First-principles data

aluminate sodalite Cd4Al6O12Te / r²SCAN / vibrational entropy (50 K) 48 J/(mol K) / vibrational entropy (100 K) 143 J/(mol K) / vibrational entropy (200 K) 320 J/(mol K) / vibrational entropy (298 K) 467 J/(mol K) / vibrational entropy (600 K) 796 J/(mol K) / vibrational entropy (1000 K) 1070 J/(mol K)
chalcopyrite BeSnAs2 [I-42d] / r²SCAN / vibrational entropy (50 K) 12.4 J/(mol K) / vibrational entropy (100 K) 38.0 J/(mol K) / vibrational entropy (200 K) 82.4 J/(mol K) / vibrational entropy (298 K) 115.2 J/(mol K) / vibrational entropy (600 K) 180.0 J/(mol K) / vibrational entropy (1000 K) 229.6 J/(mol K)
Ta6Co16Si7 G phase / r²SCAN / vibrational entropy (50 K) 38 J/(mol K) / vibrational entropy (100 K) 180 J/(mol K) / vibrational entropy (200 K) 487 J/(mol K) / vibrational entropy (298 K) 725 J/(mol K) / vibrational entropy (600 K) 1195 J/(mol K) / vibrational entropy (1000 K) 1557 J/(mol K)
lithium niobium oxide Li3NbO4 [I-43m] / r²SCAN / vibrational entropy (50 K) 4.0 J/(mol K) / vibrational entropy (100 K) 20.8 J/(mol K) / vibrational entropy (200 K) 76.8 J/(mol K) / vibrational entropy (298 K) 129.6 J/(mol K) / vibrational entropy (600 K) 248.0 J/(mol K) / vibrational entropy (1000 K) 344.8 J/(mol K)
scandium rhodium oxide Sc3RhO6 [R-3] / r²SCAN / vibrational entropy (50 K) 5 J/(mol K) / vibrational entropy (100 K) 27 J/(mol K) / vibrational entropy (200 K) 95 J/(mol K) / vibrational entropy (298 K) 161 J/(mol K) / vibrational entropy (600 K) 309 J/(mol K) / vibrational entropy (1000 K) 431 J/(mol K)
Mn-Pd compound Mn3Pd5 [Cmmm] / r²SCAN / vibrational entropy (50 K) 24.8 J/(mol K) / vibrational entropy (100 K) 92.8 J/(mol K) / vibrational entropy (200 K) 204.8 J/(mol K) / vibrational entropy (298 K) 279.2 J/(mol K) / vibrational entropy (600 K) 414.4 J/(mol K) / vibrational entropy (1000 K) 516.0 J/(mol K)
cesium titanium chloride CsTi2Cl7 [P2/c] / r2SCAN+U+rVV10 / vibrational entropy (50 K) 50 J/(mol K) / vibrational entropy (100 K) 131 J/(mol K) / vibrational entropy (200 K) 260 J/(mol K) / vibrational entropy (298 K) 349 J/(mol K) / vibrational entropy (600 K) 516 J/(mol K) / vibrational entropy (1000 K) 642 J/(mol K)
PtGeS3 [C2/m] / r2SCAN+rVV10 / vibrational entropy (50 K) 16.5 J/(mol K) / vibrational entropy (100 K) 45.5 J/(mol K) / vibrational entropy (200 K) 99.0 J/(mol K) / vibrational entropy (298 K) 140.0 J/(mol K) / vibrational entropy (600 K) 221.0 J/(mol K) / vibrational entropy (1000 K) 283.5 J/(mol K)
BaBAsS4 [Pnma] / r2SCAN+rVV10 / vibrational entropy (50 K) 29.4 J/(mol K) / vibrational entropy (100 K) 77.7 J/(mol K) / vibrational entropy (200 K) 155.4 J/(mol K) / vibrational entropy (298 K) 210.7 J/(mol K) / vibrational entropy (600 K) 321.3 J/(mol K) / vibrational entropy (1000 K) 407.4 J/(mol K)
titanium nickel aluminum antimonide Ti2Ni2AlSb [I-42d] / r²SCAN / vibrational entropy (50 K) 7.2 J/(mol K) / vibrational entropy (100 K) 36.6 J/(mol K) / vibrational entropy (200 K) 103.8 J/(mol K) / vibrational entropy (298 K) 154.8 J/(mol K) / vibrational entropy (600 K) 253.8 J/(mol K) / vibrational entropy (1000 K) 328.8 J/(mol K)
C6H8N2 [P2_1/c] / r2SCAN+rVV10 / vibrational entropy (50 K) 19 J/(mol K) / vibrational entropy (100 K) 51 J/(mol K) / vibrational entropy (200 K) 106 J/(mol K) / vibrational entropy (298 K) 152 J/(mol K) / vibrational entropy (600 K) 280 J/(mol K) / vibrational entropy (1000 K) 418 J/(mol K)
Y4C7 [P21/c] / r²SCAN / vibrational entropy (50 K) 12 J/(mol K) / vibrational entropy (100 K) 52 J/(mol K) / vibrational entropy (200 K) 139 J/(mol K) / vibrational entropy (298 K) 211 J/(mol K) / vibrational entropy (600 K) 365 J/(mol K) / vibrational entropy (1000 K) 493 J/(mol K)
ZnCoGeO4 [P4_122] / r2SCAN+U / vibrational entropy (50 K) 4.9 J/(mol K) / vibrational entropy (100 K) 24.5 J/(mol K) / vibrational entropy (200 K) 75.6 J/(mol K) / vibrational entropy (298 K) 121.8 J/(mol K) / vibrational entropy (600 K) 226.1 J/(mol K) / vibrational entropy (1000 K) 310.8 J/(mol K)
CaVSi2O6 [C2/c] / r2SCAN+U / vibrational entropy (50 K) 5 J/(mol K) / vibrational entropy (100 K) 29 J/(mol K) / vibrational entropy (200 K) 92 J/(mol K) / vibrational entropy (298 K) 151 J/(mol K) / vibrational entropy (600 K) 288 J/(mol K) / vibrational entropy (1000 K) 405 J/(mol K)
copper uranium oxide CuUO4 [P2_1/c] / r²SCAN / vibrational entropy (50 K) 10.8 J/(mol K) / vibrational entropy (100 K) 37.8 J/(mol K) / vibrational entropy (200 K) 91.8 J/(mol K) / vibrational entropy (298 K) 136.2 J/(mol K) / vibrational entropy (600 K) 228.0 J/(mol K) / vibrational entropy (1000 K) 301.8 J/(mol K)
strontium iridium oxide Sr4IrO6 [R-3c] / r²SCAN / vibrational entropy (50 K) 20 J/(mol K) / vibrational entropy (100 K) 76 J/(mol K) / vibrational entropy (200 K) 185 J/(mol K) / vibrational entropy (298 K) 271 J/(mol K) / vibrational entropy (600 K) 447 J/(mol K) / vibrational entropy (1000 K) 582 J/(mol K)
silver gold sulfide AgAuS4 [P2/c] / r²SCAN / vibrational entropy (50 K) 31.8 J/(mol K) / vibrational entropy (100 K) 76.8 J/(mol K) / vibrational entropy (200 K) 148.8 J/(mol K) / vibrational entropy (298 K) 199.8 J/(mol K) / vibrational entropy (600 K) 298.8 J/(mol K) / vibrational entropy (1000 K) 373.8 J/(mol K)
BiSnBS4 [P2_1] / r2SCAN+rVV10 / vibrational entropy (50 K) 39.2 J/(mol K) / vibrational entropy (100 K) 91.0 J/(mol K) / vibrational entropy (200 K) 171.5 J/(mol K) / vibrational entropy (298 K) 227.5 J/(mol K) / vibrational entropy (600 K) 338.8 J/(mol K) / vibrational entropy (1000 K) 424.9 J/(mol K)
AuCu3-type ScPd3 / r²SCAN / vibrational entropy (50 K) 13.6 J/(mol K) / vibrational entropy (100 K) 49.2 J/(mol K) / vibrational entropy (200 K) 106.0 J/(mol K) / vibrational entropy (298 K) 143.2 J/(mol K) / vibrational entropy (600 K) 211.2 J/(mol K) / vibrational entropy (1000 K) 262.0 J/(mol K)
LiBaMnO3 [Cmcm] / r2SCAN+U / vibrational entropy (50 K) 12.0 J/(mol K) / vibrational entropy (100 K) 38.4 J/(mol K) / vibrational entropy (200 K) 91.2 J/(mol K) / vibrational entropy (298 K) 135.6 J/(mol K) / vibrational entropy (600 K) 228.6 J/(mol K) / vibrational entropy (1000 K) 301.8 J/(mol K)
Ta-W compound Ta3W [P4/mmm] / r²SCAN / vibrational entropy (50 K) 16.4 J/(mol K) / vibrational entropy (100 K) 55.2 J/(mol K) / vibrational entropy (200 K) 114.0 J/(mol K) / vibrational entropy (298 K) 151.6 J/(mol K) / vibrational entropy (600 K) 220.0 J/(mol K) / vibrational entropy (1000 K) 270.8 J/(mol K)
ZnGeSe2 [P3m1] / r2SCAN+rVV10 / vibrational entropy (50 K) 22.0 J/(mol K) / vibrational entropy (100 K) 60.8 J/(mol K) / vibrational entropy (200 K) 118.4 J/(mol K) / vibrational entropy (298 K) 156.0 J/(mol K) / vibrational entropy (600 K) 224.0 J/(mol K) / vibrational entropy (1000 K) 274.8 J/(mol K)
samarium vanadium oxide SmVO4 [I4_1/a] / r²SCAN / vibrational entropy (50 K) 6.6 J/(mol K) / vibrational entropy (100 K) 28.8 J/(mol K) / vibrational entropy (200 K) 76.2 J/(mol K) / vibrational entropy (298 K) 116.4 J/(mol K) / vibrational entropy (600 K) 204.0 J/(mol K) / vibrational entropy (1000 K) 276.6 J/(mol K)
Ge3Si2O(PO4)6 [P-31c] / r²SCAN / vibrational entropy (50 K) 29 J/(mol K) / vibrational entropy (100 K) 108 J/(mol K) / vibrational entropy (200 K) 310 J/(mol K) / vibrational entropy (298 K) 497 J/(mol K) / vibrational entropy (600 K) 958 J/(mol K) / vibrational entropy (1000 K) 1364 J/(mol K)
NH4Al(BH4)4 [Fddd] / r2SCAN+rVV10 / vibrational entropy (50 K) 23 J/(mol K) / vibrational entropy (100 K) 70 J/(mol K) / vibrational entropy (200 K) 164 J/(mol K) / vibrational entropy (298 K) 247 J/(mol K) / vibrational entropy (600 K) 458 J/(mol K) / vibrational entropy (1000 K) 676 J/(mol K)
bismuth sulfide Bi2S3 [R-3c] / r2SCAN+rVV10 / vibrational entropy (50 K) 39.5 J/(mol K) / vibrational entropy (100 K) 88.0 J/(mol K) / vibrational entropy (200 K) 158.5 J/(mol K) / vibrational entropy (298 K) 204.5 J/(mol K) / vibrational entropy (600 K) 289.5 J/(mol K) / vibrational entropy (1000 K) 353.0 J/(mol K) [measured: Bi2S3 (bismuthinite, Pnma): standard entropy = 200.4 J/(mol K) (298 K)]
BaGeTeO6 [P-31c] / r²SCAN / vibrational entropy (50 K) 16.2 J/(mol K) / vibrational entropy (100 K) 48.6 J/(mol K) / vibrational entropy (200 K) 115.2 J/(mol K) / vibrational entropy (298 K) 173.7 J/(mol K) / vibrational entropy (600 K) 305.1 J/(mol K) / vibrational entropy (1000 K) 413.1 J/(mol K)
Ba2P7Cl [P2_1/m] / r2SCAN+rVV10 / vibrational entropy (50 K) 46 J/(mol K) / vibrational entropy (100 K) 118 J/(mol K) / vibrational entropy (200 K) 231 J/(mol K) / vibrational entropy (298 K) 314 J/(mol K) / vibrational entropy (600 K) 476 J/(mol K) / vibrational entropy (1000 K) 601 J/(mol K)
Ba-Mg-Bi compound Ba2MgBi2 [Cmc2_1] / r2SCAN+rVV10 / vibrational entropy (50 K) 52.5 J/(mol K) / vibrational entropy (100 K) 115.0 J/(mol K) / vibrational entropy (200 K) 193.0 J/(mol K) / vibrational entropy (298 K) 241.0 J/(mol K) / vibrational entropy (600 K) 327.0 J/(mol K) / vibrational entropy (1000 K) 390.5 J/(mol K)
lanthanum magnesium nickel oxide La2MgNiO6 [R-3] / r2SCAN+U / vibrational entropy (50 K) 13 J/(mol K) / vibrational entropy (100 K) 49 J/(mol K) / vibrational entropy (200 K) 129 J/(mol K) / vibrational entropy (298 K) 199 J/(mol K) / vibrational entropy (600 K) 350 J/(mol K) / vibrational entropy (1000 K) 471 J/(mol K)
NaSmCoWO6 [P2_1] / r2SCAN+U / vibrational entropy (50 K) 14 J/(mol K) / vibrational entropy (100 K) 54 J/(mol K) / vibrational entropy (200 K) 140 J/(mol K) / vibrational entropy (298 K) 212 J/(mol K) / vibrational entropy (600 K) 364 J/(mol K) / vibrational entropy (1000 K) 485 J/(mol K)
beta-CaAlF5 / r²SCAN / vibrational entropy (50 K) 9.8 J/(mol K) / vibrational entropy (100 K) 36.4 J/(mol K) / vibrational entropy (200 K) 96.6 J/(mol K) / vibrational entropy (298 K) 147.0 J/(mol K) / vibrational entropy (600 K) 254.8 J/(mol K) / vibrational entropy (1000 K) 340.2 J/(mol K)